Compound & Symmetry & Functional & Result & measured \\
\hline
Cs2AgICl6 & I4/mmm & HSE06 & computed smallest valence-to-conduction band separation at the same k-point 0.60 eV; computed band gap with SOC 0.30 eV; computed direct band gap with SOC 0.35 eV & - \\
BeTe & R-3m & HSE06 & computed smallest valence-to-conduction band separation at the same k-point 3.42 eV; computed band gap with SOC 2.30 eV; computed direct band gap with SOC 3.08 eV & BeTe (F-43m): smallest direct gap 4.1 eV (298 K), band gap 2.8 eV (indirect) \\
Pb2LiRbCl6 & R3, #146 & HSE06 & computed smallest valence-to-conduction band separation at the same k-point 4.32 eV; computed band gap with SOC 3.16 eV; computed direct band gap with SOC 3.21 eV & - \\
C12H14O4S & P2_1, #4 & r²SCAN+rVV10 & computed smallest valence-to-conduction band separation at the same k-point 3.87 eV & - \\
Ni2CaO4 & I4_1/amd, #141 & HSE06 & computed smallest valence-to-conduction band separation at the same k-point 2.41 eV & - \\
MgPo(BO3)2 & R-3 & r²SCAN & computed smallest valence-to-conduction band separation at the same k-point 4.52 eV; computed band gap with SOC 3.06 eV & - \\
BiAu2K4Sb & Amm2, #38 & HSE06 & computed smallest valence-to-conduction band separation at the same k-point 1.59 eV; computed band gap with SOC 1.33 eV; computed direct band gap with SOC 1.43 eV & - \\
Mn2BaP2 & I4/mmm, #139 & HSE06+D3 & computed smallest valence-to-conduction band separation at the same k-point 1.25 eV & - \\